When RhPb in P6/mmm is calculated with rev-vdW-DF2, the volume of the unit cell is 127.0 Å³ and the number of atoms in the cell is 6.
We ran PBEsol on ZrV₃Co₂ in Fmm2 and found that its conventional cell volume is 324.0 Å³ and its number of formula units Z is 4.
We ran PBEsol on Sr₆Se₃TeS₂ in C2/m and found that its cell volume (24 atoms) is 713.6 Å³ and its volume per atom is 29.73 Å³.
We ran PBEsol on RaCaScPO₆ in F4̄3m and found that its unit cell volume (Z = 4) is 462.5 Å³.
When fluorite-type PtAl2 in Fm-3m is calculated with r2SCAN, the conventional cell volume is 205.8 Å³ and the number of formula units Z is 4.
We ran PET-OMat-S (machine-learned potential) on Ga₃Al₅N₇As in P3m1 and found that its unit cell volume is 200.4 Å³, its number of formula units Z is 1 and its volume per atom is 12.52 Å³.
We ran PBE on ZnSn₂CuO₄ in P4mm and found that its cell volume is 131.6 Å³ and its number of atoms in the cell is 8.
We ran r2SCAN on Ti4Rh2Pd3 in C2/m and found that its volume of the conventional unit cell is 271.3 Å³, its number of atoms in the cell is 18 and its volume per atom is 15.07 Å³.